Computed values

When AgH4GaO4 in P2/m is calculated with PBE+D3(BJ), the cell volume V is 91.61 Å³ and the number of formula units Z is 1. We ran DFT-r2SCAN on VAuS2 in P63/mmc and found that its unit cell volume is 137.4 Å³, its number of atoms in the cell is 8 and its volume per atom is 17.17 Å³. When W2MoO9 in P-3m1 is calculated with PET-OMAD-S (machine-learned potential), the conventional cell volume is 164.8 Å³, the number of atoms in the cell is 12 and the volume per atom is 13.73 Å³. We ran DFT-r2SCAN on BiHf2Sc2Sb in I4mm and found that its volume of the conventional unit cell is 279.2 Å³, its number of formula units Z is 2 and its volume per atom is 23.27 Å³. We ran SevenNet-0 (machine-learned potential) on chalcopyrite TlCuSe2 and found that its unit cell volume (16 atoms) is 425.4 Å³. We ran DFT-r2SCAN on Ta2HfB6 in P6/mmm and found that its unit cell volume is 84.15 Å³, its number of formula units Z is 1 and its volume per atom is 9.350 Å³. When Ni2Pd2Pt4Fe11Mn in I4mm is calculated with DFT-PBEsol, the conventional cell volume is 496.0 Å³ and the number of formula units Z is 2. We ran r2SCANh on Hg2RbF6 in P4/m and found that its cell volume V is 176.8 Å³ and its number of formula units Z is 1.